Computed values

We ran DFT-r2SCAN on CoCu2Ba2O2S2(001) surface (I4/mmm) (outermost layer a half-occupied layer of Cu, subsurface S) and found that its surface energy γ is 0.83 J/m^2. When uranium trioxide(010) surface (Pnma) is calculated with DFT-r2SCAN, the surface energy γ is 0.44 J/m^2. When B20 AlPt(100) surface is calculated with DFT-r2SCAN, the surface energy γ is 1.55 J/m^2. When AlNi5P(112) surface (P4/mmm) (without spin polarization) is calculated with DFT-r2SCAN, the surface energy γ is 2.05 J/m^2.